First-principles data

| crystal | space group | system | method | remark | result | expt. |
|---|---|---|---|---|---|---|
| ordered Mg0.5Zn0.5O | P3m1, No. 156 | biaxially strained by -1% in the (0001) plane | PET-OMat-S (machine-learned potential) | - | elastic strain energy 1.510 meV atom⁻¹; mean in-plane stress σ_∥ (positive = tensile) -1.998 GPa | - |
| RbCrF6 | R-3, No. 148 | - | r2SCAN+U | - | net magnetization 0.1 μ_B/atom | - |
| TaRu on H-terminated diamond(001) | - | - | r2SCAN with HSE06 band edges | this method failed its lab check | φ_Bn 3.57 eV; φ_Bp 1.73 eV | - |
| Sr3LaBi4Cu2O12 | P1, No. 1 | - | r2SCAN+U+rVV10 | - | net magnetization 0.0 μ_B/atom | - |
| WRh8 | I4/mmm, No. 139 | - | r2SCAN | - | G 162 GPa; E-modulus 408 GPa; Poisson's ratio ν 0.26; ρ 13.4 g cm⁻³; B 288 GPa; universal anisotropy index (5G_V/G_R + K_V/K_R − 6) 0.38 | - |
| Ba2Zr3S8 | C2/m, No. 12 | - | r2SCAN+rVV10 | - | C44 23.3 GPa; C55 27.0 GPa; C66 3.4 GPa; C15 -1.0 GPa; C25 4.9 GPa; C35 1.0 GPa | - |
| Sr2SiB2O7 | P-421m, No. 113 | - | r2SCAN | - | ρ 4.19 g cm⁻³; decomposition energy ΔE_d (compound minus competing phases) 55 meV atom⁻¹; cohesive energy 6.39 eV per atom | - |
| ordered ZnTe0.5Se0.5 | I-42d, No. 122 | - | evGW0 from r2SCAN | - | minimum vertical QP gap in eigenvalue-only self-consistent GW with fixed W (evGW0) 2.71 eV | ZnTe0.5Se0.5 (alloy, F-43m): band gap = 2.12 eV |
| amorphous (Ge0.51Ti0.49)O2 | - | - | r2SCAN | a learned potential made the glass | static k value 11.108 | - |
| YMnPaO6 | P312, No. 149 | - | r2SCAN+U | - | net magnetization 0.0 μ_B/atom | - |
| LaMg9Zn2 | I41/amd, No. 141 | - | r2SCAN | - | plasma frequency 2.98 eV; Fermi velocity v_F (rms) 4.43 ×10⁵ m/s; λ × ρ_0 27.1 ×10⁻¹⁶ Ω m²; minimum unscreened plasma frequency 2.79 eV; ħω_p (max) 3.32 eV; electrical resistivity times electron mean free path (ρ·λ) for transport along the best axis 23.6 ×10⁻¹⁶ Ω m² | - |
| Pt2CuAl | P2/m | +2% uniaxial strain along [001], other dimensions held | MACE-MPA-0 (machine-learned potential) | - | elastic strain energy 4.437 meV atom⁻¹; uniaxial tensile stress (negative in compression) 4.774 GPa | - |
| Ca2RhIrO6 | C2/m, No. 12 | - | r2SCAN | - | mean atomic volume 11 Å^3/atom | - |
| rock-salt InSe | - | - | RPA@r2SCAN | - | energy relative to the R3m phase 113.4 meV atom⁻¹ | - |
| Ga2Te3 | Cc, No. 9 | free holes | HSE06 + SOC | - | thermopower at room temperature for a doping level of 1e+18 cm⁻³ 375 uV/K; thermopower at room temperature for a doping level of 1e+19 cm⁻³ 194 uV/K; thermopower at room temperature for a doping level of 1e+20 cm⁻³ 75 uV/K; thermopower at room temperature for a doping level of 1e+21 cm⁻³ 32 uV/K | - |
| MgHg2S3 | Cc, No. 9 | uniaxial strain ∥ [010]: +2.4% | HSE06 | - | mean atomic volume 25 Å^3/atom | - |